DFT results

At the r2SCAN with HSE06 band edges level, a Sr-for-Cs substitution in Cs4Mg3H10 (Cmce) (Wyckoff position 8f (0, 0.05, 0.36), chemical potentials set by the host's decomposition products) (remark: further charges may be stable) shows a formation energy with the Fermi level at midgap of -0.08 eV.